zinc-blende ZnSe (space group F-43m), +2% biaxial strain in the (001) plane, other dimensions held
functional: PBEsol
total energy per atom referenced to zero strain: 6.273 meV atom⁻¹
average of the two in-plane principal stresses (tension taken as positive): 2.576 GPa

rhombohedral MgZn6Se7 (space group R3m, rhombohedral), +1.6% biaxial strain in the (0001) plane, other dimensions held
functional: PET-MAD-S 1.6+D3(BJ) (machine-learned potential)
total energy per atom referenced to zero strain: 5.142 meV atom⁻¹
average of the two in-plane principal stresses (tension taken as positive): 2.178 GPa